DFT results

Task: estimate the RPBE result for KAlSi3O8 (P3, trigonal) (compare: structure).
Answer: bandgap computed using the RPBE functional 4.75 eV